Simulation summary

Compound  Symmetry  Case  Theory  Result
monoclinic LaSnF7  P21  Mössbauer hyperfine parameters of 119Sn  r²SCAN  Sn isomer shift relative to CaSnO3 or SnO2 -0.37 mm/s; ΔEQ(Sn) 0.13 mm/s; tin electric field gradient (Vzz) 1.35 ×10²¹ V/m²; Sn-site field-gradient asymmetry parameter 0.97
RbSnF5  C2/c  119Sn Mössbauer spectrum  r²SCAN  Sn isomer shift relative to CaSnO3 or SnO2 -0.21 mm/s; ΔEQ(Sn) -1.81 mm/s; tin electric field gradient (Vzz) 21.6 ×10²¹ V/m²; Sn-site field-gradient asymmetry parameter 0.24
tetragonal Ti10CoSnSb4  I422  Mössbauer hyperfine parameters of 119Sn  r²SCAN  Sn isomer shift relative to CaSnO3 or SnO2 1.62 mm/s; ΔEQ(Sn) 0.03 mm/s; tin electric field gradient (Vzz) -0.31 ×10²¹ V/m²; Sn-site field-gradient asymmetry parameter 0.00
orthorhombic LiInSnO4  Imma  Mössbauer hyperfine parameters of 119Sn  r²SCAN  Sn isomer shift relative to CaSnO3 or SnO2 0.28 mm/s; ΔEQ(Sn) 0.61 mm/s; tin electric field gradient (Vzz) -6.46 ×10²¹ V/m²; Sn-site field-gradient asymmetry parameter 0.97
La2SnBi6  C2/m  119Sn Mössbauer spectrum  r2SCAN+rVV10  Sn isomer shift relative to CaSnO3 or SnO2 2.66 mm/s; ΔEQ(Sn) -2.09 mm/s; tin electric field gradient (Vzz) 25.0 ×10²¹ V/m²; Sn-site field-gradient asymmetry parameter 0.25
BaPb2SnS4  Imma  119Sn Mössbauer spectrum  r2SCAN+rVV10  Sn isomer shift relative to CaSnO3 or SnO2 3.89 mm/s; ΔEQ(Sn) 0.08 mm/s; tin electric field gradient (Vzz) -0.99 ×10²¹ V/m²; Sn-site field-gradient asymmetry parameter 0.04
monoclinic Sn(BF4)F  Cc  Mössbauer hyperfine parameters of 119Sn  r2SCAN+rVV10  Sn isomer shift relative to CaSnO3 or SnO2 3.88 mm/s; ΔEQ(Sn) 1.82 mm/s; tin electric field gradient (Vzz) -21.1 ×10²¹ V/m²; Sn-site field-gradient asymmetry parameter 0.49
Pd6SnAs  P4/mmm  119Sn Mössbauer spectrum  r²SCAN  Sn isomer shift relative to CaSnO3 or SnO2 1.68 mm/s; ΔEQ(Sn) 0.02 mm/s; tin electric field gradient (Vzz) -0.28 ×10²¹ V/m²; Sn-site field-gradient asymmetry parameter 0.00
monoclinic LaAg2SnSe4  P2/m  Mössbauer hyperfine parameters of 119Sn  r2SCAN+rVV10  Sn isomer shift relative to CaSnO3 or SnO2 2.86 mm/s; ΔEQ(Sn) 0.20 mm/s; tin electric field gradient (Vzz) -2.21 ×10²¹ V/m²; Sn-site field-gradient asymmetry parameter 0.77
Ce4SnSe3  I4/mmm  119Sn Mössbauer spectrum  r2SCAN+rVV10  Sn isomer shift relative to CaSnO3 or SnO2 2.03 mm/s
HgNpSnCl6  P312  119Sn Mössbauer spectrum  r2SCAN+rVV10  Sn isomer shift relative to CaSnO3 or SnO2 4.30 mm/s; ΔEQ(Sn) -0.10 mm/s; tin electric field gradient (Vzz) 1.25 ×10²¹ V/m²; Sn-site field-gradient asymmetry parameter 0.00
tetragonal Ba5SnGe2  I4/mcm  Mössbauer hyperfine parameters of 119Sn  r²SCAN  Sn isomer shift relative to CaSnO3 or SnO2 1.91 mm/s; ΔEQ(Sn) -0.13 mm/s; tin electric field gradient (Vzz) 1.56 ×10²¹ V/m²; Sn-site field-gradient asymmetry parameter 0.00
hexagonal MnRhSn  P63/mmc  Mössbauer hyperfine parameters of 119Sn  r²SCAN  Sn isomer shift relative to CaSnO3 or SnO2 1.45 mm/s; ΔEQ(Sn) -1.24 mm/s; tin electric field gradient (Vzz) 14.9 ×10²¹ V/m²; Sn-site field-gradient asymmetry parameter 0.00
BaAg2SnGe  P4/nmm  119Sn Mössbauer spectrum  r²SCAN  Sn isomer shift relative to CaSnO3 or SnO2 2.26 mm/s; ΔEQ(Sn) 1.33 mm/s; tin electric field gradient (Vzz) -16.1 ×10²¹ V/m²; Sn-site field-gradient asymmetry parameter 0.00
tetragonal Ba2Pd3SnSb4  P-4m2  Mössbauer hyperfine parameters of 119Sn  r2SCAN+rVV10  Sn isomer shift relative to CaSnO3 or SnO2 2.50 mm/s; ΔEQ(Sn) 1.23 mm/s; tin electric field gradient (Vzz) -14.9 ×10²¹ V/m²; Sn-site field-gradient asymmetry parameter 0.00
orthorhombic Hf2Co2Sn  Cmmm  Mössbauer hyperfine parameters of 119Sn  r²SCAN  Sn isomer shift relative to CaSnO3 or SnO2 1.75 mm/s; ΔEQ(Sn) 1.97 mm/s; tin electric field gradient (Vzz) -22.2 ×10²¹ V/m²; Sn-site field-gradient asymmetry parameter 0.66